Calculated properties

We ran r²SCAN on Ti6ZnAs2 (P-62m) and found that its shear modulus is 78.3 GPa, its Young's modulus E is 198 GPa, its ν is 0.26, its ρ_calc is 5.78 g/cm3, its bulk modulus (K) is 138 GPa and its universal anisotropy index (5G_V/G_R + K_V/K_R − 6) is 0.20.
We ran r²SCAN on Ho4Ir7Ge6 (Im-3m, no. 229) and found that its shear modulus is 108 GPa, its Young's modulus E is 268 GPa, its ν is 0.25, its ρ_calc is 14 g/cm3, its bulk modulus (K) is 177 GPa and its universal anisotropy index (5G_V/G_R + K_V/K_R − 6) is 0.03.